First-principles data

Calculations on double perovskite PtNiLa₂O₆ with r2SCAN+U yield an average phonon frequency of the La atoms of 132 cm^-1, an average phonon frequency of the Ni atoms of 221 cm^-1, an average phonon frequency of the Pt atoms of 192 cm^-1 and an average phonon frequency of the O atoms of 404 cm^-1.
Calculations on ZrHf₇O₁₆ (space group P1̄, #2) with r2SCAN yield an average phonon frequency of the Hf atoms of 169 cm^-1, an average phonon frequency of the Zr atoms of 241 cm^-1 and an average phonon frequency of the O atoms of 465 cm^-1.
Calculations on ZnFeP₂O₈ (space group P2₁/m, #11) with r2SCAN+U yield a phonon band center of 455 cm^-1, a Debye temperature from the first moment of the phonon density of states of 873 K, a max. phononic bandgap width of 277 cm^-1, a vibrational zero-point energy of 84.6 meV per atom and a specific heat at constant volume at 298 K of 0.654 J/(g K).
Calculations on HfZrON2 (space group I4mm) with r2SCAN yield an average phonon frequency of the Hf atoms of 171 cm^-1, an average phonon frequency of the Zr atoms of 246 cm^-1, an average phonon frequency of the O atoms of 372 cm^-1 and an average phonon frequency of the N atoms of 537 cm^-1.
With r2SCAN, we obtain for L21 MnRu₂Si an average phonon frequency of the Ru atoms of 185 cm^-1, an average phonon frequency of the Mn atoms of 258 cm^-1 and an average phonon frequency of the Si atoms of 295 cm^-1.
Calculations on GaNiO₃ (space group P1̄, #2) with r2SCAN+U yield an average phonon frequency of the Ni atoms of 302 cm^-1, an average phonon frequency of the Ga atoms of 227 cm^-1 and an average phonon frequency of the O atoms of 479 cm^-1.
With r2SCAN, we obtain for K₂CdC₂O₆ (space group R3̄m, #166) an average phonon frequency of the K atoms of 139 cm^-1, an average phonon frequency of the Cd atoms of 124 cm^-1, an average phonon frequency of the C atoms of 989 cm^-1 and an average phonon frequency of the O atoms of 474 cm^-1.
Calculations on Rb₂As₃ (space group Fmmm, #69) with r2SCAN+rVV10 yield an average phonon frequency of the Rb atoms of 72 cm^-1 and an average phonon frequency of the As atoms of 137 cm^-1.
With r2SCAN, we obtain for perovskite samarium scandate an average phonon frequency of the Sm atoms of 132 cm^-1, an average phonon frequency of the Sc atoms of 303 cm^-1 and an average phonon frequency of the O atoms of 402 cm^-1.
Calculations on neodymium(III) telluride (Nd₂Te₃) (space group Pnma, #62) with r2SCAN+rVV10 yield a phonon band center of 102 cm^-1, a Debye temperature from the first moment of the phonon density of states of 195 K, a max. phononic bandgap width of 0 cm^-1, a vibrational zero-point energy of 18.9 meV per atom and a specific heat at constant volume at 298 K of 0.182 J/(g K).
Calculations on In₂CuAgSe₄ (space group I4̄, #82) with r2SCAN+rVV10 yield an average phonon frequency of the Ag atoms of 77 cm^-1, an average phonon frequency of the Cu atoms of 115 cm^-1, an average phonon frequency of the In atoms of 121 cm^-1 and an average phonon frequency of the Se atoms of 152 cm^-1.
With r2SCAN, we obtain for Zn2ZrF8 (space group C2/m) an average phonon frequency of the Zn atoms of 179 cm^-1, an average phonon frequency of the Zr atoms of 237 cm^-1 and an average phonon frequency of the F atoms of 287 cm^-1.